Simulation summary

Compound; Space group; Theory; Isochoric specific heat at 298 K [J/(g K)]
Au2 F8 Mg1; P21/c; r²SCAN; 0.395
FeAlO(PO4); P21/c; r²SCAN+U; 0.667
YScTeO6; P-31c; r²SCAN; 0.466
Ag1 Ba2 F1 O2; R-3m; r²SCAN; 0.312
dipotassium oxalate (K2C2O4); Pbam; r²SCAN; 0.815
B2 Ba1 F2 O6 Zn3; P-3; r²SCAN; 0.511
CaSc2VO6; P1; r²SCAN+U; 0.690
(C8H14N2)Br2; P-1; r²SCAN+rVV10; 0.758
Co3 Cr4 La1 O12; Im-3; r²SCAN+U; 0.511
As2 Fe2 H2 O10 Pb1; C2/m; r²SCAN+U; 0.464
cadmium indium selenide (CdIn2Se4); I-42m; r²SCAN+rVV10; 0.254
CaB12H12; C2/c; r²SCAN; 1.21
lanthanum(III) tungstate (La2W3O12); C2/c; r²SCAN; 0.312
Sr2MnO3F; P4/nmm; r²SCAN+U; 0.496
Ag1 Al1 S4 Zn2; I-42m; r²SCAN; 0.451
Cl7 Cs1 Ti2; P2/c; r²SCAN+U+rVV10; 0.485
Na2 O10 Te2 U1; C2/m; r²SCAN; 0.408
Ca2 La1 Nb1 O6; Pc; r²SCAN; 0.494
Ag1 As1 Cu2 S4; I-42m; r²SCAN; 0.418
Dy1 Na1 Ni1 O6 W1; P21; r²SCAN+U; 0.369
Ca1 Fr1 H3; Pm-3m; r²SCAN; 0.303